First-principles data

At the DFT (r2SCAN) level, orthorhombic AgInSnS4 in Imma, no. 74 shows a Fröhlich coupling constant α_h of 1.1 and an electron Fröhlich coupling constant of 0.48.

According to DFT (r2SCAN), ZrNbO4 in I41md has a volume per atom of 12 Å^3/atom.

According to DFT (r2SCAN), tetragonal Sc2Pd2Au in P4/mbm, no. 127 has a density of states at the Fermi energy of 0.72 per eV per atom.

According to DFT (PBEsol), CaPdN in P4/mmm has a phonon-limited in-plane resistivity ρ_ab at room temperature of 52.30 μΩ cm, a phonon-induced electrical resistivity in the c direction at room temperature of 2.283 μΩ cm, a λ_e-ph of 0.161 and an electron MFP at room temperature of 17.74 nm.